Computed values

Calculations on C14 ScFe2 (P63/mmc) with vdW-DF2 yield a total magnetic moment of 2.7 μB/formula unit.
With r2SCAN+rVV10, we obtain for LiGaTeS (I212121) a total magnetic moment of 0.00 μB/formula unit.
With PBE+U, we obtain for monoclinic Pt2FeVO6 (No. 15) a total magnetic moment of 0.00 μB/formula unit.
With r2SCAN+rVV10, we obtain for tetragonal AgCuAuTaTe4 (No. 111) a total magnetic moment of 0.00 μB/formula unit.
Calculations on orthorhombic Fe2PtPd3Ni2 (No. 25) with PBEsol (remark: another spin order may be lower) yield a total magnetic moment of 9.09 μB/formula unit.
With r2SCAN, we obtain for orthorhombic PdZnP2 (No. 29) a total magnetic moment of 0.00 μB/formula unit.
Calculations on triclinic LaGdCuTiO6 (No. 2) with r2SCAN+U yield a total magnetic moment of 0.00 μB/formula unit.
Calculations on Mg3Al4Rh(HPO4)4(PO4)4·8H2O (P1) with r2SCAN (remark: the magnetic order is undecided) yield a total magnetic moment of 1.00 μB/formula unit.
Calculations on orthorhombic Pt3Ge5 (No. 62) with r2SCAN yield a total magnetic moment of 0.00 μB/formula unit.
With HSE06, we obtain for trigonal Pd4CuIn (No. 156) (remark: doubtful; another spin order may be lower) a total magnetic moment of 0.86 μB/formula unit.
Calculations on rhombohedral Li2TlAgF6 (No. 148) with r2SCAN yield a total magnetic moment of 0.00 μB/formula unit.
Calculations on Hf2Co3Ni4 (C2/m) with WC (remark: other calculations of this phase find no net moment) yield a total magnetic moment of 3.19 μB/formula unit.
With HSE06, we obtain for wurtzstannite copper zinc germanium sulfide a total magnetic moment of 0.00 μB/formula unit.
With r2SCAN+rVV10, we obtain for MnGeON (P4/nmm) a total magnetic moment of 0.00 μB/formula unit.
With r2SCAN+rVV10, we obtain for hexagonal SrZnSn (No. 194) a total magnetic moment of 0.00 μB/formula unit.
With r2SCAN+U, we obtain for rhombohedral MgZnFe4O8 (No. 160) a total magnetic moment of 10.00 μB/formula unit.
With r2SCAN+rVV10, we obtain for GdBi3O6 (C2/c) a total magnetic moment of 0.00 μB/formula unit.
With r2SCAN, we obtain for rhombohedral PuAu2Zn (No. 166) a total magnetic moment of 0.00 μB/formula unit.
Calculations on cubic Ba2MnTeO6 (No. 225) with r2SCAN+rVV10 (remark: not the ground state) yield a total magnetic moment of 5.0 μB/formula unit.
Calculations on tetragonal Zn2SnAs2Se (No. 119) with r2SCAN yield a total magnetic moment of 0.00 μB/formula unit.
Calculations on cubic ScIrCoGe (No. 216) with SCAN (remark: another spin order may be lower) yield a total magnetic moment of 1.04 μB/formula unit.
Calculations on orthorhombic BeGeN2 (No. 26) with r2SCAN yield a total magnetic moment of 0.00 μB/formula unit.
Calculations on VO2(B) (C2/m) with RPBE yield a total magnetic moment of 1.00 μB/formula unit.
With r2SCAN, we obtain for Ta2MoB4 (Imm2) a total magnetic moment of 0.00 μB/formula unit.
Calculations on hR24-tungsten triboride with PBEsol yield a total magnetic moment of 0.00 μB/formula unit.
With PBEsol, we obtain for trigonal Ti4TaCrC4 (No. 156) a total magnetic moment of 0.15 μB/formula unit.
With PBE, we obtain for ErAl2Ge2 (P-3m1) (remark: other calculations of this phase find no net moment) a total magnetic moment of 2.32 μB/formula unit.
Calculations on cubic HfCoPdIn (No. 216) with r2SCAN (remark: doubtful; another spin order may be lower) yield a total magnetic moment of 1.74 μB/formula unit.
Calculations on orthorhombic LaThTaO6 (No. 36) with r2SCAN yield a total magnetic moment of 0.00 μB/formula unit.
With HSE06, we obtain for CeCu2In (Fm-3m) a total magnetic moment of 1.03 μB/formula unit.
Calculations on HfTa2Rh4Al (P4/mmm) with PBE yield a total magnetic moment of 0.00 μB/formula unit.
Calculations on ScTi3B4N2 (R-3m) with PBE yield a total magnetic moment of 0.00 μB/formula unit.